| Crystal | Space group | Case | Method | Remark | Result | measured |
|---|---|---|---|---|---|---|
| BaAu2Ge2 | I4/mmm | (104) slab | r²SCAN | - | surface energy per unit area 0.64 J/m² | - |
| As2S3 | C2/m | holes | HSE06 with spin–orbit coupling | - | Seebeck coefficient (1e+18 cm⁻³ doping, 300 K) 597 uV/K; Seebeck coefficient (1e+19 cm⁻³ doping, 300 K) 400 uV/K; Seebeck coefficient (1e+20 cm⁻³ doping, 300 K) 214 uV/K; Seebeck coefficient (1e+21 cm⁻³ doping, 300 K) 70 uV/K | - |
| A-type Gd2O3 | - | - | HSE06 | - | magnetic moment 0.00 μ_B/atom | - |
| amorphous tin gallium indium oxide (Ga/(Sn+Ga+In) = 0.35, In/(Sn+Ga+In) = 0.07) | - | - | r2SCAN+rVV10 | a learned potential made the glass | material density 6.190 g/cm3; elastic modulus 130 GPa; mean number of nearest neighbours around a cation 5.41; mean nearest-neighbour bond distance 2.023 Å; formation energy -1.82 eV per atom | - |
| RbHoO2 | R-3m | - | r²SCAN | - | Rb 4p PDOS per atom integrated over occupied states 5.9; occupied Rb 4p band centre relative to the VBM -10.00 eV; Ho 5d PDOS per atom integrated over occupied states 1.3; occupied Ho 5d band centre relative to the VBM -1.63 eV; O 2p PDOS per atom integrated over occupied states 5.1; occupied O 2p band centre relative to the VBM -1.08 eV | - |
| SrHfCoAs2 | I-4m2 | - | r²SCAN | - | D_calc 7.291 g/cm3; avg. NN distance r_NN 2.732 Å; unit-cell parameter a 3.992 Å; cell parameter along the c axis 13.57 Å; average nearest-neighbor distance at the 8-coordinate Co site 2.703 Å | - |
| MgCuAl4 | C2/m | - | PBEsol | - | frequency of the lowest Γ-point optical mode (negative values denote imaginary frequencies) 59.42 cm^-1 | - |
| Rb2MnCl4 | I4/mmm | (110) slab, outermost layer half a layer of Cl, subsurface Rb2MnCl2, from the bulk band edges | r2SCAN+U+rVV10 | - | conduction band minimum below the vacuum level 2.16 eV | - |
| CaBi2S2F4 | I4/mmm | - | r²SCAN | has imaginary modes | electronic dielectric constant 7.77; refraction index 2.79; Δn 1.019; below-gap reflectance 0.223; electronic polarizability α_e 24.5 Å³ per formula unit; highest polar longitudinal optical phonon frequency 431 cm^-1 | - |
| Mg5ZnSn4 | P4/mmm | - | r²SCAN | - | ΔE_f -0.03 eV per atom | - |
| KLa2NbO6 | C2/m | hole transport | HSE06 with spin–orbit coupling | The holes are so heavy that they may hop rather than move in bands, which the calculation assumes | Seebeck coefficient (1e+18 cm⁻³ doping, 300 K) 757 uV/K; Seebeck coefficient (1e+19 cm⁻³ doping, 300 K) 558 uV/K; Seebeck coefficient (1e+20 cm⁻³ doping, 300 K) 361 uV/K; Seebeck coefficient (1e+21 cm⁻³ doping, 300 K) 168 uV/K | - |
| Rh2Se | Cmcm | - | r2SCAN+rVV10 | - | Fermi-level density of states 0.47 per eV per atom | - |
| Mg6SnO8 | Fm-3m | N-for-O substitution (N_O), 24e site, x = 0.24, y = 0, z = 0, in the growth limit that most favours the defect | r2SCAN with HSE06 band edges | The perfect crystal gains by a distortion that a defect or a carrier set off in another calculation, so it is probably unstable at 0 K, and these numbers are for the undistorted form | energy of defect formation with the Fermi level at the gap centre 3.45 eV | - |
| CdSbS2Cl | Pnma | 300 K | r²SCAN | - | lattice thermal conductivity κ_L of an individual 100 nm crystallite along the a axis 0.54 W/(m·K); b-axis lattice thermal conductivity of a single 100 nm grain 1.3 W/(m·K); single-grain lattice thermal conductivity κ_l (c axis, 100 nm grain) 0.59 W/(m·K) | - |
| B20 CoSi | P2_13 | - | r²SCAN | - | D_calc 6.86 g/cm3; energy relative to competing phases -104 meV/atom; cohesive energy (E_coh) 5.18 eV per atom; DOS at E_F 0.14 per eV per atom | density = 6.65 g/cm³ (cubic) |
| CaAgBi | P6_3/mmc | - | r2SCAN+rVV10 | has imaginary modes; without LO-TO splitting | ω_max(Γ) 207 cm^-1 | - |